Calculations on Ca6SnGeO2 [#51] with DFT (r2SCAN) yield a volume of the conventional unit cell of 434.5 Å³ and a number of formula units Z of 2. With GFN1-xTB (tight binding), we obtain for SnSi5C3Ge3 [P3m1] a volume of the conventional unit cell of 205.4 Å³, a number of formula units Z of 1 and a volume per atom of 17.11 Å³. Calculations on PtAl4Sn [P4/mmm] with PET-OMat-S (machine-learned potential) yield a unit cell volume (6 atoms) of 121.3 Å³. Calculations on TiVSnS6 [#146] with BEEF-vdW yield a cell volume (hexagonal axes) of 607.7 Å³ and a number of atoms in the cell of 27. With MACE-MPA-0 (machine-learned potential), we obtain for CoPdCu [#44] a unit-cell volume (Z = 2) of 77.99 Å³. Calculations on GePb4C4Sn [#82] with PET-OMAD-S (machine-learned potential) yield a unit cell volume (20 atoms) of 396.9 Å³. Calculations on LuN [Fm-3m] with DFT (r2SCAN) yield a conventional cell volume of 106.3 Å³, a number of formula units Z of 4 and a volume per atom of 13.29 Å³. Calculations on half-Heusler ZrIrAs with DFT (PBEsol) yield a unit-cell volume of 225.9 Å³ and a number of atoms in the cell of 12. Calculations on Mg2Cd2HgTe5 [#44] with PBEsol+D3 yield a unit-cell volume of 653.2 Å³, a number of atoms in the cell of 20 and a volume per atom of 32.66 Å³. Calculations on vacancy-ordered double perovskite Cs2PbCl6 with PW91 yield a conventional cell volume of 1265 Å³ and a number of atoms in the cell of 36. With DFT (r2SCAN), we obtain for Pb2STe [R-3m] a volume of the unit cell (hexagonal axes) of 366.1 Å³, a number of formula units Z of 3 and a volume per atom of 30.51 Å³. With optB86b-vdW, we obtain for GeBrCl [#31] a conventional cell volume (Z = 2) of 170.3 Å³. Calculations on Ba2InSbAs [#11] with r²SCAN+rVV10 yield a unit cell volume (Z = 2) of 363.8 Å³ and a volume per atom of 36.38 Å³. Calculations on Pb3GeBr6Cl2 [#12] with r²SCAN+rVV10 yield a unit-cell volume of 796.8 Å³, a number of formula units Z of 2 and a volume per atom of 33.20 Å³. Calculations on Ta6CN5 [#10] with DFT (PBE) yield a volume of the unit cell (12 atoms) of 131.8 Å³ and a volume per atom of 10.98 Å³. With DFT (r2SCAN), we obtain for ThPtSi [I41md] a cell volume of 256.3 Å³ and a number of formula units Z of 4. With DFT (r2SCAN), we obtain for LaRu2Ga2 [I4/mmm] a conventional cell volume of 188.3 Å³ and a number of formula units Z of 2. With DFT (PBE), we obtain for Al6AgAu [#123] a unit cell volume (Z = 1) of 134.2 Å³. With r²SCAN+rVV10, we obtain for GaNbSi22O48 [#1] a conventional cell volume of 902.9 Å³ and a number of atoms in the cell of 72. Calculations on Co3RhPt2 [#155] with DFT (r2SCAN) yield a unit cell volume (hexagonal axes) of 235.8 Å³ and a number of formula units Z of 3. With DFT (r2SCAN), we obtain for TiMo3 [Cmmm] a unit-cell volume of 125.8 Å³ and a number of formula units Z of 2. With DFT (PBE), we obtain for Sr2BiI [#166] a unit cell volume (hexagonal axes, Z = 3) of 504.0 Å³. With PET-OMat-S (machine-learned potential), we obtain for PtNi3GeSi3 [Pm] a unit cell volume (Z = 1) of 106.8 Å³ and a volume per atom of 13.36 Å³. Calculations on CeZr [#166] with TPSS yield a conventional cell volume (hexagonal axes, 6 atoms) of 148.6 Å³ and a volume per atom of 24.77 Å³. With DFT (r2SCAN), we obtain for KZnAsO4 [#5] a conventional cell volume of 240.4 Å³ and a number of formula units Z of 2. Calculations on Sc2Ti2Sn2O [#139] with MACE-MPA-0 (machine-learned potential) yield a unit-cell volume of 266.4 Å³ and a number of formula units Z of 2. With r²SCANh, we obtain for ZnMoO4 [P2/c] a unit cell volume (Z = 2) of 130.0 Å³. Calculations on Au3Cu [Pmmm] with DFT (r2SCAN) yield a volume of the conventional unit cell of 64.27 Å³ and a number of atoms in the cell of 4. With DFT (r2SCAN), we obtain for FeAu [#166] a cell volume (hexagonal axes, Z = 3) of 90.85 Å³. Calculations on Ca3TaO6 [#148] with hybrid DFT (HSE06) yield a cell volume V (hexagonal axes, Z = 6) of 865.2 Å³ and a volume per atom of 14.42 Å³. Calculations on Y2Sc2AlN5 [#166] with DFT (PBEsol) yield a unit cell volume (hexagonal axes) of 354.8 Å³, a number of formula units Z of 3 and a volume per atom of 11.83 Å³. With DFT (PBE), we obtain for Ta2RhB2 [#128] a unit cell volume of 239.4 Å³ and a number of atoms in the cell of 20.